Calculated properties

Ru5WHf2B2 (#127) was studied in r2SCAN, where its interband ε2 (0.5 eV) equals 2.1, its interband ε2 (0.75 eV) equals 4.6, its interband ε2 (1 eV) equals 12, its interband ε2 (1.25 eV) equals 18, its interband ε2 (1.5 eV) equals 27 and its interband ε2 (2 eV) equals 37.
Within PET-MAD-S 1.6 (machine-learned potential), Ga2Cu2YLa (#164) is found to have a shear modulus (Hill average) of 28.27 GPa, a Young's modulus (Hill average) of 74.53 GPa, an elastic constant C11 of 126.4 GPa, an elastic constant C12 of 51.17 GPa, an elastic constant C13 of 51.71 GPa and an elastic constant C33 of 74.54 GPa.